Simulation summary

compound & space group & theory & result \\
\hline
tetragonal Nb$_{5}$Co intermetallic & P4/mmm, tetragonal & PBEsol+DMFT & electronic specific heat coefficient C$_{el}$/T 19.818 mJ/(mol K²) \\
hexagonal Zr$_{4}$SiC$_{2}$S & P-6m2, hexagonal & r²SCAN & formation energy relative to the convex hull 95 meV/atom; E$_{coh}$ 6.88 eV/atom; density of states at the Fermi level 0.41 per eV per atom; bare electronic specific heat coefficient γ 7.76 mJ/(mol K²); theoretical density 5.87 g/cc \\
monoclinic La$_{8}$Ru$_{2}$Rh$_{3}$ intermetallic & C2/m, monoclinic & r²SCAN & formation energy relative to the convex hull 52 meV/atom; E$_{coh}$ 5.13 eV/atom; density of states at the Fermi level 0.59 per eV per atom; bare electronic specific heat coefficient γ 17.9 mJ/(mol K²); theoretical density 6.89 g/cc \\
tetragonal GeNi$_{6}$Ga & P4/mmm, tetragonal & PBEsol+DMFT & electronic specific heat coefficient C$_{el}$/T 33.384 mJ/(mol K²) \\